Simulation summary

HfTa$_{2}$TiO$_{8}$ (space group P2/m) / WC (remark: doubtful: it includes the strain energy of another functional's geometry) / formation energy from the elements: -3.0 eV per atom
V$_{4}$AlC$_{2}$S (space group P$\bar{6}$m2) / DFT (r2SCAN) / formation energy from the elements: -0.7 eV per atom
LaMnBiO$_{6}$ (space group P312) / MS0 (remark: not the ground state) / formation energy from the elements: -2.1 eV per atom
K$_{3}$PdH$_{5}$ (space group P4/mbm) / DFT (r2SCAN) / formation energy from the elements: -0.3 eV per atom
Sr7CrTa4V4O24 (space group Pc) / r2SCAN+U / formation energy from the elements: -3.1 eV per atom
SrRh$_{4}$P$_{3}$ (space group P4/mmm) / DFT (LDA) / formation energy from the elements: -1.0 eV per atom
Hf$_{3}$B$_{2}$ (space group P4/mbm) / MS1 / formation energy from the elements: -0.4 eV per atom
Ta$_{3}$Nb$_{4}$ (space group I4/mmm) / mBEEF (remark: doubtful: it includes the strain energy of another functional's geometry) / formation energy from the elements: 0.0 eV per atom
Rb6Sn2O3Br4 (space group P-3m1) / r2SCAN+rVV10 / formation energy from the elements: -1.8 eV per atom
CuAu$_{3}$Ag$_{8}$ (space group C2/m) / DFT (PBEsol) / formation energy from the elements: 0.0 eV per atom
Yb$_{3}$Ni$_{13}$B$_{2}$ (space group P6/mmm) / DFT (r2SCAN) / formation energy from the elements: -0.3 eV per atom
Ag5ScF8 (space group C2/m) / DFT (r2SCAN) / formation energy from the elements: -2.0 eV per atom
HfFeAg$_{4}$ (space group F$\bar{4}$3m) / hybrid DFT (HSE06) / formation energy from the elements: 0.4 eV per atom
GdMo$_{2}$SiC (space group Cmcm) / DFT (r2SCAN) / formation energy from the elements: -0.5 eV per atom
Y3LuAs2SbBi (space group Pm) / DFT (PBEsol) / formation energy from the elements: -1.3 eV per atom
La$_{3}$Ag$_{3}$Al$_{2}$ (space group Cmcm) / DFT (r2SCAN) / formation energy from the elements: -0.4 eV per atom
CrPd$_{3}$Au$_{12}$ (space group P4/mmm) / DFT (r2SCAN) / formation energy from the elements: -0.1 eV per atom
Ag$_{8}$Bi$_{7}$CrF$_{32}$ (space group C2/m) / r2SCAN0 / formation energy from the elements: -2.2 eV per atom
TiCu$_{2}$Al$_{3}$ (space group Cmmm) / DFT (r2SCAN) / formation energy from the elements: -0.3 eV per atom
Ba$_{3}$Zn$_{2}$Sn$_{2}$Pb$_{2}$ (space group Cm) / hybrid DFT (HSE06) / formation energy from the elements: -0.6 eV per atom
Pb$_{2}$ZnO$_{2}$Br$_{2}$ (space group C2/m) / rVV10 / formation energy from the elements: -1.4 eV per atom
CaAuGa$_{3}$ (space group Cmcm) / DFT (r2SCAN) / formation energy from the elements: -0.6 eV per atom
CoNi2Au3Sn6 (space group C2/m) / hybrid DFT (HSE06) / formation energy from the elements: -0.1 eV per atom
BaLa2S4 (space group Pnma) / r2SCAN+rVV10 / formation energy from the elements: -2.5 eV per atom
Cr$_{3}$Ru (space group P4/mmm) / SevenNet-l3i5 (machine-learned potential) (remark: doubtful: it relaxed to a cell whose proportions differ from the given one's by over 8%) / formation energy from the elements: 0.0 eV per atom
NbMoC2 (space group P-62m) / OFR2 (remark: doubtful: it includes the strain energy of another functional's geometry) / formation energy from the elements: -0.3 eV per atom
Co$_{4}$SnSi$_{7}$ (space group P$\bar{4}$3m) / DFT (LDA) / formation energy from the elements: -0.5 eV per atom
Y$_{6}$Mg$_{3}$O$_{2}$N$_{2}$Se$_{6}$F$_{2}$ (space group P$\bar{1}$) / r2SCAN+rVV10 / formation energy from the elements: -2.6 eV per atom
La$_{2}$AuO$_{2}$ (space group I4/mmm) / optB88-vdW / formation energy from the elements: -2.8 eV per atom
CuZnO$_{2}$ (space group Pna2$_{1}$) / r2SCAN+U / formation energy from the elements: -1.1 eV per atom
BaNiPuO6 (space group C2/c) / r2SCAN+U / formation energy from the elements: -2.1 eV per atom
Mn$_{3}$FeAl$_{4}$ (space group P4/mmm) / DFT (LDA) / formation energy from the elements: -0.2 eV per atom